compound & space group & functional & result & measured \\
\hline
rhombohedral At2SiY2 & R-3m, no. 166 & r2SCAN+rVV10 shifted to the HSE06 gap & refractive index at long wavelengths 3.41; electronic permittivity 11.6; refractive index at 589 nm 2.39; birefringence at long wavelengths 0.740; birefringence at 589 nm 1.468; onset of direct absorption at 1 per μm 0.94 eV & - \\
tetragonal rubidium silver cadmium fluoride Rb2AgCdF6 & I4/mmm, no. 139 & r2SCAN shifted to the HSE06 gap & refractive index at long wavelengths 1.67; electronic permittivity 2.80; refractive index at 589 nm 1.82; birefringence at long wavelengths 0.172; birefringence at 589 nm 0.285; onset of direct absorption at 1 per μm 2.46 eV & - \\
monoclinic C3H6BiI2NS2 & C2/c, no. 15 & r2SCAN shifted to the HSE06 gap + SOC & refractive index at long wavelengths 2.28; electronic permittivity 5.20; refractive index at 589 nm 2.57; birefringence at long wavelengths 0.082; birefringence at 589 nm 0.273; onset of direct absorption at 1 per μm 2.65 eV & - \\
monoclinic silver ruthenium fluoride AgRuF7 & P21/c, no. 14 & r2SCAN shifted to the HSE06 gap & refractive index at long wavelengths 1.96; electronic permittivity 3.83; refractive index at 589 nm 2.19; birefringence at long wavelengths 0.431; birefringence at 589 nm 0.786; onset of direct absorption at 1 per μm 2.68 eV & - \\
monoclinic barium tin oxide BaSnO3 & P21/c, no. 14 & r2SCAN shifted to the HSE06 gap & refractive index at long wavelengths 1.96; electronic permittivity 3.83; refractive index at 589 nm 2.00; birefringence at long wavelengths 0.036; birefringence at 589 nm 0.036; Abbe number 35 & BaSnO3 (Pm-3m): refractive index 1.94 (single crystal, at 1000 nm, melt-grown), electronic permittivity 3.3 (single crystal, 298 K, flux-grown) \\
Ca2GaRhO5 & Cmc21 & r2SCAN shifted to the HSE06 gap & refractive index at long wavelengths 2.11; electronic permittivity 4.45; refractive index at 589 nm 2.18; birefringence at long wavelengths 0.156; birefringence at 589 nm 0.189; Abbe number 20 & - \\
LiMnPO4 & Cmcm & r2SCAN+U shifted to the HSE06 gap & refractive index at long wavelengths 1.69; electronic permittivity 2.87; refractive index at 589 nm 1.71; birefringence at long wavelengths 0.012; birefringence at 589 nm 0.012; Abbe number 65 & LiMnPO4 (lithiophilite, Pnma): size of the birefringence 0.01 (single crystal, at 589 nm); LiMnPO4 (lithiophilite, olivine type, Pnma): refractive index 1.682 (at 589 nm, greatest principal value, natural mineral) \\
triclinic C17H18N2O2 & P-1, no. 2 & r2SCAN+rVV10 shifted to the HSE06 gap & refractive index at long wavelengths 1.83; electronic permittivity 3.35; refractive index at 589 nm 1.91; birefringence at long wavelengths 0.451; birefringence at 589 nm 0.581; Abbe number 11 & - \\
orthorhombic PoS2Sc2 & Immm, no. 71 & r2SCAN shifted to the HSE06 gap + SOC & refractive index at long wavelengths 3.11; electronic permittivity 9.68; refractive index at 589 nm 3.50; birefringence at long wavelengths 0.658; birefringence at 589 nm 0.738; onset of direct absorption at 1 per μm 1.49 eV & - \\
monoclinic O3PdS & P21/m, no. 11 & r2SCAN+rVV10 shifted to the HSE06 gap & refractive index at long wavelengths 2.12; electronic permittivity 4.48; refractive index at 589 nm 2.21; birefringence at long wavelengths 0.320; birefringence at 589 nm 0.391; Abbe number 14 & - \\
monoclinic potassium neodymium actinium selenide K3NdAc2Se6 & C2/m, no. 12 & r2SCAN+rVV10 shifted to the HSE06 gap & refractive index at long wavelengths 2.21; electronic permittivity 4.89; refractive index at 589 nm 2.34; birefringence at long wavelengths 0.115; birefringence at 589 nm 0.151; Abbe number 12 & - \\
orthorhombic potassium phosphide KP5 & Pmc21, no. 26 & r2SCAN+rVV10 shifted to the HSE06 gap & refractive index at long wavelengths 2.72; electronic permittivity 7.39; refractive index at 589 nm 3.15; birefringence at long wavelengths 0.327; birefringence at 589 nm 0.749; onset of direct absorption at 1 per μm 2.03 eV & - \\
trigonal thallium lead neptunium chloride TlPbNpCl6 & P-31c, no. 163 & r2SCAN+rVV10 shifted to the HSE06 gap & refractive index at long wavelengths 1.80; electronic permittivity 3.26; refractive index at 589 nm 1.84; birefringence at long wavelengths 0.066; birefringence at 589 nm 0.074; Abbe number 32 & - \\
rhombohedral lead thulium protactinium sulfide Pb2TmPaS6 & R3, no. 146 & r2SCAN+rVV10 shifted to the HSE06 gap & refractive index at long wavelengths 2.64; electronic permittivity 7.00; refractive index at 589 nm 2.86; birefringence at long wavelengths 0.085; birefringence at 589 nm 0.102; Abbe number 9.1 & - \\
orthorhombic potassium cerium silver sulfide KCeAgS3 & Cmcm, no. 63 & r2SCAN+rVV10 shifted to the HSE06 gap & refractive index at long wavelengths 2.50; electronic permittivity 6.26; refractive index at 589 nm 3.08; birefringence at long wavelengths 0.329; birefringence at 589 nm 0.921; onset of direct absorption at 1 per μm 2.13 eV & - \\
orthorhombic rubidium lithium thorium sulfide RbLiThS3 & Cmcm, no. 63 & r2SCAN+rVV10 shifted to the HSE06 gap & refractive index at long wavelengths 2.15; electronic permittivity 4.64; refractive index at 589 nm 2.25; birefringence at long wavelengths 0.162; birefringence at 589 nm 0.194; Abbe number 16 & - \\